{"compound": "GeS on GaS", "method": "r²SCAN+rVV10", "binding energy [meV/Å²]": 15.37, "spacing [Å]": 3.321, "interface dipole [eV]": 0.079}